Simulation summary

When AgGe(NH3)I3 (space group Cc) (carriers: holes) is calculated with HSE, the HSE06 hole effective mass along the lightest direction is 0.38 m_0, the HSE06 hole effective mass along the heaviest direction is 0.62 m_0, the assured hole density-of-states effective mass (HSE06) is 0.47 m_0, the valence-band Nv*K* at the HSE06 level is 0.9, the assured valence-band Fermi surface complexity factor Nv*K* from HSE06 is 0.9 and the smallest HSE06 direct gap between the top two valence bands near the band edge is 0.21 eV.